{"compound": "(0001) Al2S3 surface", "space_group": "R-3c, No. 167", "system": "terminated by Al over 3 S", "method": "r²SCAN", "energy of the lowest unoccupied surface state below the CBM [eV]": 0.46, "directionally averaged tensile surface stress [N/m]": 0.1}
{"compound": "(1 0 0) TaMg2N3 surface", "space_group": "C2/c, No. 15", "system": "terminated by MgN over TaN", "method": "r²SCAN", "energy of the lowest unoccupied surface state below the CBM [eV]": 0.21, "directionally averaged tensile surface stress [N/m]": -3.3}